r2SCAN+U+rVV10 gives Br6Cl2CoNa6 (R-3m, No. 166) an E above hull of 18 meV atom⁻¹ and a ρ_calc of 3.27 g/cm^3.
r2SCAN+rVV10 predicts that MgMn2O8 (P-3m1, No. 164) has an E above hull of 224 meV atom⁻¹, an E_coh of 4.37 eV atom⁻¹ and a ρ_calc of 3.04 g/cm^3.
r2SCAN+rVV10 gives AlBr6Ga3 (Cmc21, No. 36) an E above hull of 90 meV atom⁻¹, an E_coh of 2.96 eV atom⁻¹ and a ρ_calc of 3.72 g/cm^3.
r2SCAN+rVV10 predicts that BrCl3HgK2 (R-3m, No. 166) has an E above hull of 74 meV atom⁻¹, an E_coh of 2.69 eV atom⁻¹, a ρ_calc of 3.38 g/cm^3 and a formation energy per atom including spin-orbit coupling of -1.544 eV atom⁻¹.
r2SCAN gives Mo2O7Rb2 (P-1, No. 2) an E above hull of 0.0 meV atom⁻¹, an E_coh of 5.21 eV atom⁻¹ and a ρ_calc of 4.08 g/cm^3.
r2SCAN gives LaCuOSe (P4/nmm) an E above hull of 0.0 meV atom⁻¹, an E_coh of 5.52 eV atom⁻¹ and a ρ_calc of 6.81 g/cm^3.
r2SCAN+rVV10 gives NdSe6Tl3Y2 (C2/m, No. 12) (remark: 4f levels left out) an E above hull of 2 meV atom⁻¹, a ρ_calc of 6.69 g/cm^3 and a formation energy per atom including spin-orbit coupling of -1.566 eV atom⁻¹.
r2SCAN predicts that BaF6Ti (R-3, No. 148) has an E above hull of 59 meV atom⁻¹, an E_coh of 5.41 eV atom⁻¹ and a ρ_calc of 3.82 g/cm^3.
r2SCAN+U gives LuMnO3 (P63cm) an E above hull of 0.0 meV atom⁻¹ and a ρ_calc of 7.72 g/cm^3.
r2SCAN+U gives BaCr2NiO8 (R-3, No. 148) an E above hull of 31 meV atom⁻¹ and a ρ_calc of 4.49 g/cm^3.
r2SCAN gives Ga7SiY12 (I4/mcm, No. 140) an E above hull of 0.0 meV atom⁻¹, an E_coh of 4.38 eV atom⁻¹ and a ρ_calc of 5.25 g/cm^3.
r2SCAN+rVV10 gives YScSe3 (Imm2) an E above hull of 41 meV atom⁻¹, an E_coh of 5.38 eV atom⁻¹ and a ρ_calc of 4.64 g/cm^3.
r2SCAN+rVV10 gives KBeVTe3 (P21/m) an E above hull of 21 meV atom⁻¹, an E_coh of 3.58 eV atom⁻¹, a ρ_calc of 4.71 g/cm^3 and a formation energy per atom including spin-orbit coupling of -0.692 eV atom⁻¹.
r2SCAN gives BiK3O3 (I-43m, No. 217) an E above hull of 0.0 meV atom⁻¹, an E_coh of 3.43 eV atom⁻¹, a ρ_calc of 4.07 g/cm^3 and a formation energy per atom including spin-orbit coupling of -1.476 eV atom⁻¹.
r2SCAN+rVV10 gives CdGa2Se3S (P1) an E above hull of 3 meV atom⁻¹, an E_coh of 3.41 eV atom⁻¹ and a ρ_calc of 5.00 g/cm^3.
r2SCAN+U gives Br6CaKU (P-31c, No. 163) an E above hull of 18 meV atom⁻¹ and a ρ_calc of 3.83 g/cm^3.
r2SCAN gives O4SrW (P4/nbm, No. 125) an E above hull of 46 meV atom⁻¹, an E_coh of 6.37 eV atom⁻¹, a ρ_calc of 6.38 g/cm^3 and a formation energy per atom including spin-orbit coupling of -2.836 eV atom⁻¹. Measurements on O4SrW (I41/a) find a formation enthalpy of -398.3 kcal/mol (298 K). Measurements on O4SrW (scheelite, I41/a) find a density of 6.354 g/cm³.
r2SCAN+rVV10 predicts that Br2ClNd (Cmcm, No. 63) (remark: 4f levels left out) has an E above hull of 14 meV atom⁻¹ and a ρ_calc of 4.91 g/cm^3.
r2SCAN gives LiN4Sc2Ta (Fmm2, No. 42) an E above hull of 7 meV atom⁻¹, an E_coh of 6.31 eV atom⁻¹, a ρ_calc of 6.39 g/cm^3 and a formation energy per atom including spin-orbit coupling of -1.719 eV atom⁻¹.
r2SCAN+rVV10 predicts that CaCl6Cs2Tl2 (C2/m, No. 12) has an E above hull of 76 meV atom⁻¹, an E_coh of 3.50 eV atom⁻¹, a ρ_calc of 3.99 g/cm^3 and a formation energy per atom including spin-orbit coupling of -1.983 eV atom⁻¹.
r2SCAN+rVV10 gives Cl9Li2PbRb3 (P-3m1, No. 164) an E above hull of 32 meV atom⁻¹, an E_coh of 3.20 eV atom⁻¹, a ρ_calc of 3.32 g/cm^3 and a formation energy per atom including spin-orbit coupling of -1.806 eV atom⁻¹.
r2SCAN+rVV10 gives I6In2NdRb (R3, No. 146) (remark: 4f levels left out) an E above hull of 78 meV atom⁻¹ and a ρ_calc of 4.33 g/cm^3.
r2SCAN gives Ba3O6RhSr (R-3c, No. 167) an E above hull of 0.0 meV atom⁻¹, an E_coh of 5.22 eV atom⁻¹ and a ρ_calc of 6.31 g/cm^3.
r2SCAN+rVV10 predicts that Fe3Fr2S4 (Ibam, No. 72) has an E above hull of 18 meV atom⁻¹, a ρ_calc of 5.51 g/cm^3 and a formation energy per atom including spin-orbit coupling of -0.928 eV atom⁻¹.
r2SCAN+U+rVV10 gives MoO4Rb3 (Pmn21, No. 31) an E above hull of 21 meV atom⁻¹ and a ρ_calc of 4.11 g/cm^3.
r2SCAN+U gives F6FeTi (Immm, No. 71) an E above hull of 7 meV atom⁻¹ and a ρ_calc of 2.98 g/cm^3.
r2SCAN gives B6HfO18Sr7 (R-3, No. 148) an E above hull of 0.0 meV atom⁻¹, an E_coh of 6.48 eV atom⁻¹, a ρ_calc of 4.48 g/cm^3 and a formation energy per atom including spin-orbit coupling of -3.131 eV atom⁻¹.
r2SCAN gives Ac3Ca2N6Np (P-1, No. 2) an E above hull of 80 meV atom⁻¹, an E_coh of 5.28 eV atom⁻¹, a ρ_calc of 8.34 g/cm^3 and a formation energy per atom including spin-orbit coupling of -1.309 eV atom⁻¹.
r2SCAN gives Cs2F6RbY (P-1, No. 2) an E above hull of 0.0 meV atom⁻¹, an E_coh of 4.73 eV atom⁻¹ and a ρ_calc of 4.14 g/cm^3.
r2SCAN+U predicts that F12FeH3K4Na2 (P2, No. 3) has an E above hull of 21 meV atom⁻¹ and a ρ_calc of 2.81 g/cm^3.
r2SCAN+rVV10 gives K2BaSbH (P4/mmm) an E above hull of 12 meV atom⁻¹, an E_coh of 2.57 eV atom⁻¹, a ρ_calc of 3.67 g/cm^3 and a formation energy per atom including spin-orbit coupling of -0.729 eV atom⁻¹.
r2SCAN predicts that Ca2N2O11Ti6 (Cm, No. 8) has an E above hull of 69 meV atom⁻¹, an E_coh of 6.53 eV atom⁻¹ and a ρ_calc of 3.72 g/cm^3.